Computed values

HSEsol run on tetragonal Ge1 Li2 Pb1 S4 in I4̄2m finished: volume of the unit cell (Z = 2) = 322.2 Å³
r2SCAN+SOC run on hexagonal Mg1 Si1 Zn1 in P6₃/mmc finished: unit cell volume = 106.9 Å³, number of formula units Z = 2, volume per atom = 17.82 Å³
BEEF-vdW run on hexagonal Lu1 Te2 Tl1 in P6₃/mmc finished: unit cell volume (8 atoms) = 283.4 Å³, volume per atom = 35.42 Å³
DFT-r2SCAN run on tetragonal Cu1 In1 Se2 in P4̄m2 finished: unit cell volume = 98.32 Å³, number of formula units Z = 1
DFT-PBEsol run on TiNi3 in P63/mmc finished: volume of the conventional unit cell = 90.03 Å³, number of atoms in the cell = 8, volume per atom = 11.25 Å³
vdW-DF3-opt2 run on defect chalcopyrite ZnGa₂S₄ finished: cell volume (14 atoms) = 290.1 Å³
DFT-r2SCAN run on Li5NpN4 in Immm finished: cell volume V (20 atoms) = 213.8 Å³, volume per atom = 10.69 Å³
DFT-PBEsol run on In3P2Sb in Pm finished: unit-cell volume = 338.6 Å³, number of formula units Z = 2
MACE-MPA-0 (machine-learned potential) run on tetragonal Ga6 Ni1 Sr1 in P4/mmm finished: unit-cell volume (8 atoms) = 153.8 Å³
DFT-HSE06 run on orthorhombic Cu2 In1 Pd4 Sn1 in Cmmm finished: volume of the conventional unit cell (16 atoms) = 246.0 Å³
SOGGA run on tetragonal Ca1 Mg1 Y1 Zn1 in P4mm finished: cell volume = 101.7 Å³, number of atoms in the cell = 4
rev-vdW-DF2 run on rhombohedral Bi1 Ge1 Sb1 Te4 in R3m finished: volume of the conventional unit cell (hexagonal axes) = 670.6 Å³, number of atoms in the cell = 21